compound, symmetry, theory, Cv(50 K) [J/(mol K)], Cv(100 K) [J/(mol K)], Cv(200 K) [J/(mol K)], Cv(298 K) [J/(mol K)], Cv(600 K) [J/(mol K)], Cv(1000 K) [J/(mol K)]
ZnIn₂Te₂Se₂, C2, r²SCAN+rVV10, 77.0, 130.9, 161.0, 168.0, 172.9, 174.3
SrZn(SO₄)₂, R3̄, r2SCAN, 42, 100, 160, 198, 258, 282
Co3V2O8, Cmc21, r²SCAN+U, 27, 96, 194, 243, 298, 313
thortveitite (Sc₂Si₂O₇), -, r2SCAN, 15, 60, 135, 182, 240, 261